Computed values

When CdGa2HfO6 [#164] is calculated with MACE-MPA-0 (machine-learned potential), the unit cell volume (10 atoms) is 121.0 Å³.
When MgAg [#166] is calculated with r2SCAN, the cell volume (hexagonal axes, 6 atoms) is 107.7 Å³.
When NdPt4In [#216] is calculated with r2SCAN, the volume of the unit cell is 448.6 Å³ and the number of atoms in the cell is 24.
We ran r2SCAN on CsScSn2F8 [P-1] and found that its volume of the conventional unit cell is 230.6 Å³ and its number of atoms in the cell is 12.
We ran r2SCAN on Sc2Pt2SnSb [#115] and found that its unit cell volume is 129.0 Å³ and its number of formula units Z is 1.
When Rb3Np2ZrS6 [#12] is calculated with r²SCAN+rVV10, the unit-cell volume is 644.2 Å³ and the number of formula units Z is 2.
When TeAsI [#11] is calculated with HSE06+D3, the unit cell volume is 199.4 Å³, the number of atoms in the cell is 6 and the volume per atom is 33.24 Å³.
When MgHgZn2 [#225] is calculated with PBE, the unit-cell volume is 281.2 Å³ and the number of atoms in the cell is 16.
We ran r²SCAN+U on Ruddlesden-Popper Sr3Fe2O6 [I4/mmm] and found that its volume of the conventional unit cell is 304.3 Å³, its number of atoms in the cell is 22 and its volume per atom is 13.83 Å³.
We ran PBEsol on Cd3HgS2Te2 [#156] and found that its volume of the unit cell is 234.7 Å³ and its number of formula units Z is 1.
When SrCoCu4 [#187] is calculated with r2SCAN, the conventional cell volume is 93.43 Å³, the number of formula units Z is 1 and the volume per atom is 15.57 Å³.
When CrP [#187] is calculated with r2SCAN, the cell volume V (Z = 1) is 24.18 Å³.